cubic Ba2SrSc intermetallic in F-43m by rMS-RPBEl => volume of the unit cell 789.8 Å³, number of formula units Z 4
tetragonal silver cadmium lead oxide (Ag2CdPbO4) in I-42m by MACE-MPA-0 (machine-learned potential) => conventional cell volume 286.6 Å³, number of formula units Z 2
triclinic Ag2C3S3 in P-1 by r²SCAN => conventional cell volume 279.8 Å³, number of formula units Z 2, volume per atom 17.49 Å³
InAl3As3Sb in R3m by r²SCAN => cell volume V (hexagonal axes) 620.4 Å³, number of formula units Z 3
monoclinic zirconium niobium sulfide (ZrNbS3) in P2_1/m by r²SCAN => volume of the conventional unit cell 197.6 Å³, number of formula units Z 2
orthorhombic neodymium ruthenium oxide (NdRu2O5) in Pnma by HSE => conventional cell volume (32 atoms) 367.0 Å³, volume per atom 11.47 Å³
orthorhombic Sc5As2S in Pnma by r²SCAN => unit-cell volume (32 atoms) 605.8 Å³
cotunnite-type tin dichloride by r2SCAN+rVV10 => unit cell volume 314.3 Å³, number of atoms in the cell 12
monoclinic Ti2HgI2Br2 in C2/m by r²SCAN => unit cell volume 434.4 Å³, number of formula units Z 2
monoclinic GaAlAsP in Pm by GGA-PBEsol => cell volume V 172.0 Å³, number of formula units Z 2
hexagonal NbNi2Al intermetallic in P6_3/mmc by WC => cell volume V (Z = 2) 106.6 Å³
trigonal calcium zirconium titanium oxide (Ca3ZrTi2O9) in P-3m1 by GGA-PBEsol => unit cell volume (Z = 1) 183.9 Å³